Calculated properties

## BaAg2As2 (I4/mmm)
DFT-r2SCAN results
average Ba Bader charge: 1.35 e
average Ag Bader charge: 0.00 e
average As Bader charge: -0.68 e

## BaCuScS₃ (Cmcm)
DFT-HSE06 results
net magnetization: 0.00 μB/atom

## Sr₃Al₃TaSi₂O₁₄ (P321), valence-band holes
r2SCAN + spin-orbit coupling results
thermoelectric power (TEP) at 600 K with doping of 1e+18 per cubic centimetre: 784 μV K⁻¹
thermoelectric power (TEP) at 600 K with doping of 1e+19 per cubic centimetre: 586 μV K⁻¹
thermoelectric power (TEP) at 600 K with doping of 1e+20 per cubic centimetre: 387 μV K⁻¹
thermoelectric power (TEP) at 600 K with doping of 1e+21 per cubic centimetre: 186 μV K⁻¹

## Y₃Mg₂Au₃Zn (Amm2)
DFT-r2SCAN results
ρλ product along the least favorable axis: 27.5 ×10⁻¹⁶ Ω m²

## Mg₈Ag₂Au (C2/m)
DFT-r2SCAN results
elastic modulus c44: 38.1 GPa
elastic modulus c66: 23.4 GPa
elastic modulus c15: -10.6 GPa
elastic modulus c25: -0.9 GPa

## Sc2NbRu3 (Cmmm)
DFT-r2SCAN results
L* value: 78
color coordinate a*: 0.00
CIELAB b*: 0.00
CIELAB chroma C*: 0.00

## Ti3Re6Al (Amm2)
DFT-PBEsol results
D_calc: 14.68 g cm⁻³
energy relative to the most stable decomposition products: 32 meV atom⁻¹
N(EF): 0.53 per eV per atom

## Bi₁₅Po₂O₁₆Cl₁₅ (Cm)
HSE06+D3 results
net magnetization: 0.00 μB/atom

## CrGe₂ (P4/mmm), double counting: fixed, bands: pbesol, kelvin: 600
PBEsol+DMFT at 600 K with a fixed double counting, paramagnetic results
PM-state E_gap (DMFT): 0.0 eV
DMFT long-time local moment along one axis in the paramagnetic state, maximum over sites: 1.80 Bohr magnetons
largest equal-time local moment along one axis in DMFT: 2.62 Bohr magnetons

## Mg2SeI2 (P-3m1), sheet, 2 layers
SCAN+rVV10 results
cleaving energy: 0.18 J m-2

## CoSc₂IrO₈ (Cmmm)
r2SCAN+U results
elastic modulus c44: 40.7 GPa
elastic modulus c55: 116 GPa
elastic modulus c66: 25.2 GPa

## BaCa2Se3 (P-3m1)
r2SCAN+rVV10 results
root-mean-square displacement of barium along the c axis at 298 K: 0.099 Å
rms displacement of Ba perpendicular to c at 298 K: 0.094 Å
root-mean-square displacement of calcium along the c axis at 298 K: 0.097 Å
rms displacement of Ca perpendicular to c at 298 K: 0.099 Å
root-mean-square displacement of selenium along the c axis at 298 K: 0.094 Å
rms displacement of Se perpendicular to c at 298 K: 0.095 Å